[PET-OMat, harmonic, at constant volume, on a structure that the potential relaxed and DFT didn't] monoclinic CoPbTe₂O₆ [P2₁, monoclinic]: harmonic heat capacity at 298 K by a learned potential = 207 J/(mol K)
[a learned potential, harmonic, at constant volume, on a structure that the potential relaxed and DFT didn't] tetragonal Pt₄SiH₂ [P4/mmm, tetragonal], element: H, at: M: harmonic heat capacity at 298 K by a learned potential = 142.8 J/(mol K)
[a learned potential, harmonic, at constant volume, on a structure that the potential relaxed and DFT didn't] GdIrH2 [P63/mmc], element: H: harmonic heat capacity at 298 K by a learned potential = 55.6 J/(mol K)
[a learned potential, harmonic, at constant volume, on a structure that the potential relaxed and DFT didn't] tetragonal TiSiTe [P4/nmm, tetragonal]: harmonic heat capacity at 298 K by a learned potential = 67.5 J/(mol K)